Computed values

Within r2SCAN + SOC, holes in Sr4Al6MoO16 [I-4m2] is found to have a thermoelectric power (TEP) at 600 K with doping of 1e+18 per cubic centimetre of 664 μV/K, a thermoelectric power (TEP) at 600 K with doping of 1e+19 per cubic centimetre of 466 μV/K, a thermoelectric power (TEP) at 600 K with doping of 1e+20 per cubic centimetre of 271 μV/K and a thermoelectric power (TEP) at 600 K with doping of 1e+21 per cubic centimetre of 96 μV/K.

A freestanding sheet of CuTlS [P4/nmm] (1 layer) was studied in r2SCAN+rVV10, where its ΔEf equals -0.30 eV per atom.

Np3PbK2S8 [R3m] was studied in r2SCAN+rVV10, where its magnitude of ms(Np) with SOC equals 2.74 μ_B.

MgCuAu3 [C2/c] was studied in r2SCAN, where its ε′(633 nm) equals -14 and its ε2 at 633 nm equals 6.1.

Within r2SCAN shifted to the HSE06 gap, PuSrNa2S4 [P2/m] is found to have a long-wavelength refractive index of 2.29, an optical dielectric constant of 5.23, an index of refraction n for 589 nm light of 2.64, an optical anisotropy Δn in the long-wavelength limit of 0.247, a Δn at 589 nm of 0.502 and a photon energy at which the direct absorption coefficient reaches 1 μm⁻¹ of 1.84 eV.

Within r2SCAN, Co4TmB [P6/mmm] is found to have an optical reflectivity R at 450 nm of 53 %, an optical reflectivity R at 550 nm of 58 %, an optical reflectivity R at 633 nm of 62 % and an optical reflectivity R at 650 nm of 62 %.

K8At3Br4 [C2/m] was studied in r2SCAN+rVV10, where its computed electronic band gap Eg with SOC included equals 0.00 eV.

Within r2SCAN+rVV10, Al2CaTe4 [I422] is found to have a rate of change of the band gap with pressure of -25.8 meV/GPa, a computed bandgap volume deformation potential αV of 0.78 eV, a computed volume deformation potential of the minimum direct band gap of 0.10 eV and a hydrostatic bulk modulus of 30.3 GPa.

Within r2SCAN, Ir2Zn3Ga [C2/c] is found to have a free-carrier plasma energy without interband screening of 3.98 eV, a lowest principal unscreened plasma frequency of 3.42 eV, a lowest plasmon frequency of 14.76 eV, a plasmonic quality factor −ε1/ε2 at 633 nm of 0.18, a percentage of solar radiation absorbed by an opaque slab of 43 % and a T_lum (film thickness 10 nm) of 38 %.

Ga2InLa3 [P4/mmm] was studied in r2SCAN, where its Ga quadrupolar coupling constant CQ (absolute value) equals 0.811 MHz and its max. NQR freq. (Ga) equals 0.405 MHz.

GaInAuCa [C2/m] was studied in r2SCAN, where its elastic modulus c46 equals 0.4 GPa.

GaPO4(10-10) [P3121] with a Pd2Si(11-21) [P-62m] overlayer was studied in r2SCAN+rVV10 (remark: this method failed a lab check: work of separation), where its interface separation energy equals 0.757 J/m².